First-principles data

Compound & Symmetry & Case & Functional & Remark & Result \\
\hline
Mg2HgCdSe4 & I-42m & Mg vacancy & r2SCAN+rVV10 with HSE06 band edges & further charges may be stable & zero-phonon energy for electron capture at a centre of charge -1 0.83 eV; relaxation energy for electron capture in charge state -1 0.58 eV; mean phonon energy E$_{ph}$ for capture of an electron by the -1 charge state 17 meV; lower bound on the Huang–Rhys factor S for electron capture in charge state -1 33.1; classical NMP barrier (e⁻ capture, initial charge state -1) 0.03 eV \\
YBi(PO4)2 & I-4m2 & Sn on Bi's site & r2SCAN with HSE06 band edges & further charges may be stable & zero-phonon energy for electron capture at a centre of charge 0 3.54 eV; relaxation energy for electron capture in charge state 0 1.35 eV; mean phonon energy E$_{ph}$ for capture of an electron by the 0 charge state 71 meV; lower bound on the Huang–Rhys factor S for electron capture in charge state 0 18.9; peak photon energy emitted if electron capture by the 0 charge state is radiative 2.19 eV \\
Mg5CdO6 & C2/m & Co on Mg's site, site 2a at 0 0 0 & r2SCAN with HSE06 band edges & - & zero-phonon energy for electron capture at a centre of charge +2 3.90 eV; relaxation energy for electron capture in charge state +2 0.81 eV; mean phonon energy E$_{ph}$ for capture of an electron by the +2 charge state 70 meV; lower bound on the Huang–Rhys factor S for electron capture in charge state +2 11.6; peak photon energy emitted if electron capture by the +2 charge state is radiative 3.09 eV \\
Zr$_{3}$GeO$_{8}$ & I$\bar{4}$2m, tetragonal & Nb$_\text{Zr}$ center, crystallographic site 2a located at 0, 0, 0 & r2SCAN with HSE06 band edges & - & ZPL energy for hole capture by the 0 charge state 3.39 eV; d$_{FC}$ (hole capture, initial charge state 0) 0.77 eV; average phonon energy for hole capture in charge state 0 73 meV; lower bound on the Huang–Rhys factor S for hole capture in charge state 0 10.6; classical barrier for nonradiative hole capture in charge state 0 2.21 eV; E$_{em}$ (radiative h⁺ capture, initial charge 0) 2.61 eV \\
Ca$_{2}$(Se$_{2}$O$_{5}$)(SeO$_{3}$) & P$\bar{1}$, triclinic & Na$_\text{Ca}$ center, Wyck. 2i, x/a = 0.21, y/b = 0.34, z/c = 0.04 & r2SCAN with HSE06 band edges & - & zero-phonon energy for electron capture at a centre of charge 0 3.52 eV; relaxation energy for electron capture in charge state 0 1.26 eV; mean phonon energy E$_{ph}$ for capture of an electron by the 0 charge state 59 meV; lower bound on the Huang–Rhys factor S for electron capture in charge state 0 21.3; classical NMP barrier (e⁻ capture, initial charge state 0) 1.02 eV; peak photon energy emitted if electron capture by the 0 charge state is radiative 2.27 eV \\
BaZnP$_{2}$O$_{7}$ & P$\bar{1}$, triclinic & O$_\text{i}$ center & r2SCAN with HSE06 band edges & further charges may be stable & zero-phonon energy for electron capture at a centre of charge 0 3.52 eV \\
Ca2Al2O5 & Ima2 & O vacancy, site 8c at 0.01 0.75 0.24 & r2SCAN with HSE06 band edges & further charges may be stable & ZPL energy for hole capture by the +1 charge state 2.94 eV; d$_{FC}$ (hole capture, initial charge state +1) 1.43 eV; average phonon energy for hole capture in charge state +1 66 meV; lower bound on the Huang–Rhys factor S for hole capture in charge state +1 21.8; classical barrier for nonradiative hole capture in charge state +1 0.40 eV; E$_{em}$ (radiative h⁺ capture, initial charge +1) 1.51 eV \\
Si2(CN2)N2 & Aea2 & Zr on C's site & r2SCAN with HSE06 band edges & further charges may be stable & zero-phonon energy for electron capture at a centre of charge +1 3.88 eV; relaxation energy for electron capture in charge state +1 1.07 eV; peak photon energy emitted if electron capture by the +1 charge state is radiative 2.81 eV; free-to-bound emission linewidth at 300 K (electron capture in charge state +1) 0.69 eV \\